DFT results

[r2SCAN+rVV10] Ag₂MoBr₆ (No. 148): volume of the conventional unit cell (hexagonal axes, Z = 3) = 727.9 Å³
[DFT (PBE)] Ni3S4 (P-3m1): volume of the conventional unit cell (Z = 1) = 100.9 Å³
[DFT (r2SCAN)] BIn3Sb2As2 (Amm2): unit-cell volume = 438.6 Å³, number of atoms in the cell = 16
[vdW-DF-cx] Ta₃NbC₄ (No. 47): volume of the conventional unit cell = 88.90 Å³, number of formula units Z = 1
[N12] MnGe3Te4 (R-3m): unit cell volume (hexagonal axes) = 588.0 Å³, number of atoms in the cell = 24
[PBE+U] BaCoV3O10 (P-1): volume of the unit cell (Z = 2) = 420.3 Å³
[DFT (PBEsol)] copper indium oxide (CuInO₂) (No. 156): volume of the conventional unit cell = 54.49 Å³, number of formula units Z = 1, volume per atom = 13.62 Å³
[hybrid DFT (HSE06)] CaPt₄Ag (No. 216): unit cell volume = 427.9 Å³, number of formula units Z = 4